Calculated properties

| Crystal | Symmetry | Theory | Result | experiment |
|---|---|---|---|---|
| alpha-cobalt sulphate | - | r²SCAN+U | shear modulus G 43.6 GPa; elastic modulus 111 GPa; Poisson's ratio 0.28; density 3.84 g/cm^3; bulk modulus (K) 76.8 GPa; elastic anisotropy (universal index) 0.42 | density = 3.86 g/cm³ (α, 298 K, crystallographic) |
| V5Cr4Ni | P4/mmm, No. 123 | DFT (r2SCAN) | shear modulus G 65.2 GPa; elastic modulus 170 GPa; Poisson's ratio 0.30; density 6.87 g/cm^3; bulk modulus (K) 145 GPa; elastic anisotropy (universal index) 0.59 | - |
| HgZn4BeTe6 | Cm, No. 8 | r²SCAN+rVV10 | shear modulus G 24 GPa; elastic modulus 63 GPa | - |
| Ti3Zn2Ga | Cmmm, No. 65 | DFT (PBEsol) | shear modulus G 54 GPa; elastic modulus 142 GPa | - |
| Nb3V2Mo3 | Immm, No. 71 | DFT (r2SCAN) | shear modulus G 75.0 GPa; elastic modulus 201 GPa; Poisson's ratio 0.34; density 8.74 g/cm^3; bulk modulus (K) 212 GPa; elastic anisotropy (universal index) 0.66 | - |
| Sc7C5 | C2/m, No. 12 | DFT (r2SCAN) | shear modulus G 47.3 GPa; elastic modulus 126 GPa; Poisson's ratio 0.34; density 3.65 g/cm^3; bulk modulus (K) 129 GPa; elastic anisotropy (universal index) 10 | - |
| CaFe6Al6 | Immm, No. 71 | DFT (r2SCAN) | shear modulus G 80.3 GPa; elastic modulus 195 GPa; Poisson's ratio 0.22; density 4.83 g/cm^3; bulk modulus (K) 114 GPa; elastic anisotropy (universal index) 0.86 | - |
| K3NO4 (potassium orthonitrate) | Pnma, No. 62 | DFT (r2SCAN) | shear modulus G 21.0 GPa; elastic modulus 53.9 GPa; Poisson's ratio 0.29; density 2.65 g/cm^3; bulk modulus (K) 41.3 GPa; elastic anisotropy (universal index) 0.34 | - |
| BaSrB12 | Fm-3m | DFT (r2SCAN) | shear modulus G 130 GPa; elastic modulus 304 GPa; Poisson's ratio 0.17; density 3.89 g/cm^3; bulk modulus (K) 151 GPa; elastic anisotropy (universal index) 0.62 | - |
| Sc3AuGa2 | P4/mmm, No. 123 | DFT (r2SCAN) | shear modulus G 37.9 GPa; elastic modulus 100 GPa; Poisson's ratio 0.32; density 6.88 g/cm^3; bulk modulus (K) 92.7 GPa; elastic anisotropy (universal index) 1.8 | - |
| Mn3Sn(PO4)6 | P1, No. 1 | r²SCAN+U | shear modulus G 50.7 GPa; elastic modulus 121 GPa; Poisson's ratio 0.20; density 3.36 g/cm^3; bulk modulus (K) 66.3 GPa; elastic anisotropy (universal index) 0.78 | - |
| Y4Ni3ZrO14 | R-3m, No. 166 | r²SCAN+U | shear modulus G 112 GPa; elastic modulus 283 GPa | - |
| C14H19NO | Pc, No. 7 | r²SCAN+rVV10 | shear modulus G 4.5 GPa; elastic modulus 12.1 GPa; Poisson's ratio 0.34; density 1.26 g/cm^3; bulk modulus (K) 12.4 GPa; elastic anisotropy (universal index) 1.8 | - |
| Co2FeGa | Fm-3m | DFT (r2SCAN) | shear modulus G 105 GPa; elastic modulus 269 GPa | - |
| Sr5In2Bi6 | Pbam, No. 55 | r²SCAN+rVV10 | shear modulus G 21 GPa; elastic modulus 52 GPa | - |
| ordered Mg0.5Cd0.5Sb | P2_12_12_1, No. 19 | r²SCAN+rVV10 | shear modulus G 21 GPa; elastic modulus 54 GPa | - |